| formula | space group | case | theory | remark | result | observed |
|---|---|---|---|---|---|---|
| TlCrCl3 | Imma | - | r2SCAN+rVV10 | - | net moment 0.8 μB per atom | - |
| Co2RhW | P4/mmm, #123 | - | DFT (PBE) | - | net moment 0.2 μB per atom | - |
| Al2RhIr | P4/mmm, #123 | - | DFT (r2SCAN) | - | lowest optical phonon at the zone centre (negative if imaginary) 139.6 cm⁻¹; resistivity from phonons at 300 K (in the basal plane) 5.615 μΩ cm; resistivity from phonons at 300 K (along c) 5.174 μΩ cm; electron-phonon coupling constant λ 0.231; electrons' mean free path at 300 K 56.18 nm | - |
| NiAs-type CrTe (10-10) surface | - | 3.5-Å-thick slab | DFT (PBEsol) | - | work function 4.5 eV | - |
| ferroselite (FeSe2) | - | under 6 GPa pressure | DFT (PBEsol) | without LO-TO splitting | top optical phonon 349 cm⁻¹ | - |
| NbCu2KS4 | Ama2, #40 | - | HSEsol | - | calculated band gap 2.8 eV | - |
| LiF | Fm-3m, #225 | under uniaxial strain of +3% in the [001] direction | DFT (PBEsol) | - | density 2.645 g/cm³; mean distance to the nearest neighbour 1.987 Å; shortest distance from F to its first shell of neighbours 1.987 Å; longest distance from F to its first shell of neighbours 2.062 Å; mean transverse strain -0.709 % | unstrained LiF (rock-salt, Fm-3m): density 2.6 g/cm³ |
| FeN | F-43m | - | DFT (r2SCAN) | - | magnetisation 0.00 T; lead of parallel spins over the best other order -261.2 meV per magnetic atom | - |
| Sc2GeB2 | Cmmm, #65 | - | DFT (r2SCAN) | - | volume 13 Å³ per atom | - |
| SnZrS4 | C2/m, #12 | two-dimensional (2D) nanosheet, 1-layer slab | PBE+D3(BJ) | - | cleavage energy 0.3 J/m² | - |
| Ge2Sb4SeTe7 | Cm | sheet, 2 layers | rVV10 | - | cleavage energy 0.5 J/m² | - |
| Al16Ir7Mg6 | Fm-3m, #225 | - | DFT (r2SCAN) | - | energy of formation -0.7 eV per atom | - |